Calculated properties

Calculations on the yttrium tungsten copper oxide YW4Cu3O12 (Im-3, no. 204) with DFT-HSE06 yield a computed energy gap of 0.00 eV.
With r2SCAN+U shifted to the HSE06 gap, we obtain for BaCo(CO3)2 (P-1, no. 2) a direct absorption onset at α = 1 μm⁻¹ of 4.92 eV, a computed energy difference ΔE (absorption onset minus band gap) of 0.14 eV, a direct absorption onset at α = 10 μm⁻¹ of 6.60 eV, a direct absorption coefficient at 589 nm of 0.00 per μm and an ideal PCE at 0.5 μm absorber thickness (direct transitions only) of 0.0 %.
With DFT-r2SCAN, we obtain for Fe2CoAl intermetallic (P4/nmm, no. 129) a magnetic moment per atom of 1.56 μB per atom.
Calculations on MnAgZn2 (Fm-3m) with DFT-r2SCAN yield a magnetic moment on the manganese atom of 3.97 Bohr magnetons and a magnetic moment on the zinc atom of -0.04 Bohr magnetons.
With r2SCAN+rVV10, we obtain for the gallium tin chloride GaSnCl3 (R-3, no. 148) an EFG V_zz (Ga) of -1.86 ×10²¹ V/m², an asymmetry parameter of the electric field gradient at Ga of 0.00, a magnitude of e²qQ/h at the Ga site of 7.71 MHz, a highest NQR transition frequency for Ga of 3.85 MHz, an EFG V_zz (Sn) of -14.0 ×10²¹ V/m² and an asymmetry parameter of the electric field gradient at Sn of 0.00.
Calculations on p-type conduction in magnesium aluminum oxide MgAl4O7 (C2/c, no. 15) with r2SCAN + SOC yield a S (600 K, doping 1e+18 cm⁻³) of 791 μV/K, a S (600 K, doping 1e+19 cm⁻³) of 593 μV/K, a S (600 K, doping 1e+20 cm⁻³) of 396 μV/K and a S (600 K, doping 1e+21 cm⁻³) of 208 μV/K.
With r2SCAN+rVV10, we obtain for C9H4FeN2O4 (P21/c, no. 14) a maximum integrated spin magnetization within an atomic sphere of 3.32 Bohr magnetons and a ΔE (lowest non-altermagnetic order minus lowest altermagnetic order) of -0.1 meV per magnetic atom.
With DFT-r2SCAN, we obtain for Hf3Mn2Pt intermetallic (P4/mmm, no. 123) a cell volume per atom of 16.4 Å^3/atom.
With PET-OMat-S (machine-learned potential), we obtain for WPt2Ni (Pmmm) (remark: without LO-TO splitting) a maximum zone-center phonon frequency (no LO-TO splitting) of 207 1/cm.
With r2SCAN+rVV10, we obtain for the americium scandium antimonide AmScSb (P4/nmm, no. 129) an interband contribution to ε_2 at 0.5 eV of 23, an interband contribution to ε_2 at 0.75 eV of 17, an interband contribution to ε_2 at 1 eV of 12, an interband contribution to ε_2 at 1.25 eV of 11, an interband contribution to ε_2 at 1.5 eV of 8.6 and an interband contribution to ε_2 at 2 eV of 8.4.
With DFT-r2SCAN, we obtain for the lanthanum nickel antimonide La2Ni2Sb (P4/mbm, no. 127) a Sb 5s PDOS per atom integrated over occupied states of 1.5, an occupied Sb 5s band center relative to the Fermi level of -9.50 eV, a Sb 5p PDOS per atom integrated over occupied states of 3.6 and an occupied Sb 5p band center relative to the Fermi level of -2.91 eV.
With DFT-r2SCAN, we obtain for SrCrF6 (P312) (on the lattice of SrMoF6) an average nearest-neighbor distance ⟨d_NN⟩ of 1.921 Å and an average nearest-neighbor distance at the 6-coordinate Cr site of 1.837 Å.